Calculated properties

CrNi5 in Cmmm, no. 65 was studied in GGA-PBEsol, where its unit cell volume (12 atoms) equals 125.6 Å³ and its volume per atom equals 10.47 Å³. Sc5OsPb3 in P6_3/mcm, no. 193 was studied in r²SCAN, where its unit cell volume (18 atoms) equals 411.7 Å³. Within GGA-PBEsol, Hg3PtSn8 in Pm-3m is found to have a unit cell volume (12 atoms) of 320.5 Å³ and a volume per atom of 26.71 Å³. AlSnTaO6 in P321 was studied in r2SCAN+rVV10, where its unit cell volume (Z = 3) equals 286.2 Å³ and its volume per atom equals 10.60 Å³. LaGd2In in P4/mmm, no. 123 was studied in HSE (remark: not the ground state), where its unit cell volume (4 atoms) equals 127.8 Å³ and its volume per atom equals 31.96 Å³. Sr4N2BrF in R-3m was studied in r²SCAN, where its unit cell volume (hexagonal axes, 24 atoms) equals 518.4 Å³. Within r2SCAN+U, V3O5 in P-1, no. 2 is found to have a unit cell volume (Z = 2) of 164.8 Å³ and a volume per atom of 10.30 Å³. Within r²SCAN, LiSrAlAs2 in Pmc2_1, no. 26 is found to have a unit cell volume of 443.0 Å³ and a number of formula units Z of 4. TaNiGe in P-6m2, no. 187 was studied in MACE-MPA-0 (machine-learned potential), where its unit cell volume equals 42.59 Å³ and its number of formula units Z equals 1. Hf6PtSe2 in P-62m, no. 189 was studied in PET-MAD-S 1.6 (machine-learned potential), where its unit cell volume (Z = 1) equals 175.3 Å³ and its volume per atom equals 19.48 Å³. Mg2SSe in R-3m, no. 166 was studied in PET-OMAD-S (machine-learned potential), where its unit cell volume (hexagonal axes) equals 225.1 Å³, its number of atoms in the cell equals 12 and its volume per atom equals 18.76 Å³. Sn7Ge in I-42m, no. 121 was studied in GGA-PBEsol, where its unit cell volume (16 atoms) equals 414.2 Å³. Within r2SCAN+U, Li2Mn3SbO8 in P-1, no. 2 is found to have a unit cell volume (Z = 2) of 308.3 Å³. Within GGA-PBE, KSnO3 in P4mm, no. 99 is found to have a unit cell volume of 87.45 Å³, a number of atoms in the cell of 5 and a volume per atom of 17.49 Å³. InAlSb2 in P-4m2, no. 115 was studied in MS1, where its unit cell volume (4 atoms) equals 129.3 Å³. ZrHf2Al4 in I4/mmm, no. 139 was studied in SG4, where its unit cell volume (14 atoms) equals 262.0 Å³. MgCd2Zn3S6 in P3m1, no. 156 was studied in r²SCAN, where its unit cell volume equals 263.1 Å³ and its number of atoms in the cell equals 12. Within GGA-PBEsol, RuNiSi4 in P4/mmm, no. 123 is found to have a unit cell volume (Z = 1) of 83.22 Å³. MgCd3SeTe3 in R3m, no. 160 was studied in PET-OMat-S (machine-learned potential), where its unit cell volume (hexagonal axes) equals 815.3 Å³, its number of formula units Z equals 3 and its volume per atom equals 33.97 Å³. Within GGA-PBE, Ba2AuSbS4 in Pmmm (remark: doubtful: it relaxed to a cell whose proportions differ from the given one's by over 8%) is found to have a unit cell volume (Z = 1) of 229.7 Å³ and a volume per atom of 28.72 Å³. Within r²SCAN, ThSbSe in P4/nmm, no. 129 is found to have a unit cell volume of 161.7 Å³ and a number of formula units Z of 2. Within r²SCAN, TiMoN2 in R-3m, no. 166 is found to have a unit cell volume (hexagonal axes, 12 atoms) of 117.5 Å³ and a volume per atom of 9.791 Å³. ZnZr32Te31 in Cm was studied in r²SCAN, where its unit cell volume equals 3156 Å³, its number of atoms in the cell equals 128 and its volume per atom equals 24.66 Å³. Within GGA-PBEsol, zeta′-Au5Sn is found to have a unit cell volume (hexagonal axes) of 321.3 Å³ and a number of atoms in the cell of 18.